Calculated properties

Q: What does HSE06+SOC give for electrons as charge carriers in Ba2Te3 (#2)?
A: The absolute Seebeck coefficient S(T = 300 K) at doping level N = 1e+18 cm⁻³ is -498 μV/K, the absolute Seebeck coefficient S(T = 300 K) at doping level N = 1e+19 cm⁻³ is -302 μV/K, the absolute Seebeck coefficient S(T = 300 K) at doping level N = 1e+20 cm⁻³ is -125 μV/K and the absolute Seebeck coefficient S(T = 300 K) at doping level N = 1e+21 cm⁻³ is -38 μV/K.

Task: estimate the r²SCAN+SOC result for electrons as charge carriers in CrVO4-type indium phosphate.
Answer: absolute Seebeck coefficient S(T = 300 K) at doping level N = 1e+18 cm⁻³ -370 μV/K, absolute Seebeck coefficient S(T = 300 K) at doping level N = 1e+19 cm⁻³ -183 μV/K and absolute Seebeck coefficient S(T = 300 K) at doping level N = 1e+20 cm⁻³ -54 μV/K

Task: estimate the r²SCAN+SOC result for electrons as charge carriers in YSc3(BO3)4 (#2).
Answer: absolute Seebeck coefficient S(T = 300 K) at doping level N = 1e+18 cm⁻³ -596 μV/K, absolute Seebeck coefficient S(T = 300 K) at doping level N = 1e+19 cm⁻³ -399 μV/K, absolute Seebeck coefficient S(T = 300 K) at doping level N = 1e+20 cm⁻³ -219 μV/K and absolute Seebeck coefficient S(T = 300 K) at doping level N = 1e+21 cm⁻³ -95 μV/K

Q: What does r²SCAN+SOC give for electrons as charge carriers in ordered Cd0.5Zn0.5Se0.5S0.5 (#156)?
A: The absolute Seebeck coefficient S(T = 300 K) at doping level N = 1e+18 cm⁻³ is -248 μV/K, the absolute Seebeck coefficient S(T = 300 K) at doping level N = 1e+19 cm⁻³ is -90 μV/K and the absolute Seebeck coefficient S(T = 300 K) at doping level N = 1e+20 cm⁻³ is -24 μV/K.

Task: estimate the r²SCAN+SOC result for electrons as charge carriers in AuSb2S2 (#11) (remark: The undoped crystal's own electrons and holes change the coefficient by 10 μV/K or more up to 10²⁰ per cm³ at 300 K, up to 10²¹ at 600 K and up to 10²¹ at 900 K, and the second set's often at heavier doping and lower temperature too. Those values, of which some even have their sign reversed, hang on the overlap, and on giving electrons and holes the same relaxation time. r2SCAN can close a real gap. HSE06 gives these bands no gap).
Answer: absolute Seebeck coefficient S(T = 300 K) at doping level N = 1e+18 cm⁻³ 4 μV/K, absolute Seebeck coefficient S(T = 300 K) at doping level N = 1e+19 cm⁻³ 4 μV/K, absolute Seebeck coefficient S(T = 300 K) at doping level N = 1e+20 cm⁻³ 3 μV/K and absolute Seebeck coefficient S(T = 300 K) at doping level N = 1e+21 cm⁻³ 0 μV/K

Q: What does HSE06+SOC give for hole carriers in ordered W0.25Mo0.75Te0.5Se1.5 (#156)?
A: The absolute Seebeck coefficient S(T = 300 K) at doping level N = 1e+18 cm⁻³ is 562 μV/K, the absolute Seebeck coefficient S(T = 300 K) at doping level N = 1e+19 cm⁻³ is 365 μV/K and the absolute Seebeck coefficient S(T = 300 K) at doping level N = 1e+20 cm⁻³ is 171 μV/K.

Q: What does r²SCAN+SOC give for electrons in Ba2B10O17 (P-1)?
A: The absolute Seebeck coefficient S(T = 300 K) at doping level N = 1e+18 cm⁻³ is -429 μV/K, the absolute Seebeck coefficient S(T = 300 K) at doping level N = 1e+19 cm⁻³ is -237 μV/K and the absolute Seebeck coefficient S(T = 300 K) at doping level N = 1e+20 cm⁻³ is -87 μV/K.

Task: estimate the r²SCAN+SOC result for holes in CaSnSiO5 (C2/c).
Answer: absolute Seebeck coefficient S(T = 300 K) at doping level N = 1e+18 cm⁻³ 713 μV/K, absolute Seebeck coefficient S(T = 300 K) at doping level N = 1e+19 cm⁻³ 514 μV/K, absolute Seebeck coefficient S(T = 300 K) at doping level N = 1e+20 cm⁻³ 317 μV/K and absolute Seebeck coefficient S(T = 300 K) at doping level N = 1e+21 cm⁻³ 127 μV/K

Q: What does r²SCAN+SOC give for electrons as charge carriers in BaPd(IO3)4 (#1)?
A: The absolute Seebeck coefficient S(T = 300 K) at doping level N = 1e+18 cm⁻³ is -705 μV/K, the absolute Seebeck coefficient S(T = 300 K) at doping level N = 1e+19 cm⁻³ is -507 μV/K, the absolute Seebeck coefficient S(T = 300 K) at doping level N = 1e+20 cm⁻³ is -311 μV/K and the absolute Seebeck coefficient S(T = 300 K) at doping level N = 1e+21 cm⁻³ is -126 μV/K.

Task: estimate the HSE06+SOC result for electrons as charge carriers in CsHS2O6F2 (#15).
Answer: absolute Seebeck coefficient S(T = 300 K) at doping level N = 1e+18 cm⁻³ -416 μV/K, absolute Seebeck coefficient S(T = 300 K) at doping level N = 1e+19 cm⁻³ -224 μV/K and absolute Seebeck coefficient S(T = 300 K) at doping level N = 1e+20 cm⁻³ -75 μV/K

Q: What does r²SCAN+SOC give for holes in SrZrSi2O7 (P21/c) (remark: The holes are so heavy that they may hop rather than move in bands, which the calculation assumes)?
A: The absolute Seebeck coefficient S(T = 300 K) at doping level N = 1e+18 cm⁻³ is 682 μV/K, the absolute Seebeck coefficient S(T = 300 K) at doping level N = 1e+19 cm⁻³ is 484 μV/K and the absolute Seebeck coefficient S(T = 300 K) at doping level N = 1e+20 cm⁻³ is 286 μV/K.

Task: estimate the r²SCAN+SOC result for hole carriers in CdGaON (#29) (remark: The undoped crystal's own electrons and holes change the coefficient by 10 μV/K or more up to 10¹⁸ per cm³ at 900 K, and the second set's often at heavier doping and lower temperature too. Those values hang on the gap, and on giving electrons and holes the same relaxation time. r2SCAN usually makes a gap too narrow. HSE06 gives these bands a gap of 1.64 eV).
Answer: absolute Seebeck coefficient S(T = 300 K) at doping level N = 1e+18 cm⁻³ 617 μV/K, absolute Seebeck coefficient S(T = 300 K) at doping level N = 1e+19 cm⁻³ 420 μV/K, absolute Seebeck coefficient S(T = 300 K) at doping level N = 1e+20 cm⁻³ 227 μV/K and absolute Seebeck coefficient S(T = 300 K) at doping level N = 1e+21 cm⁻³ 73 μV/K